Simulation summary

According to PBE+U, RbK2MnF5 (P4/mbm) (remark: another spin order may be lower) has a net moment per formula unit of 5.00 μB.
At the r²SCAN level, KBeAsO4 (P63) shows a net moment per formula unit of 0.00 μB.
According to HSE06+D3, BeBrCl (Cmc21) has a net moment per formula unit of 0.00 μB.
According to r²SCAN, Cs2P4S11 (C2) has a net moment per formula unit of 0.00 μB.
According to SOGGA, Ir4Co6NiPtAl4 (Fmmm) (remark: another spin order may be lower) has a net moment per formula unit of 9.59 μB.
At the rVV10 level, C4MnNTe5 (C2/c) (remark: another spin order may be lower) shows a net moment per formula unit of 1.17 μB.
According to r²SCAN, Sr2Co2Ge2N (C2/m) has a net moment per formula unit of 0.00 μB.
At the r2SCAN+rVV10 level, Na4Sn3S8 (C2/c) shows a net moment per formula unit of 0.00 μB.
According to r²SCAN, LiBiO2 (Pccm) has a net moment per formula unit of 0.00 μB.
At the r²SCAN level, WC-type MoN shows a net moment per formula unit of 0.00 μB.
According to GGA-PBE, antiperovskite La3InC has a net moment per formula unit of 0.00 μB.
At the GGA-PBEsol level, NpAlGa (P63/mmc) (remark: another spin order may be lower) shows a net moment per formula unit of 3.53 μB.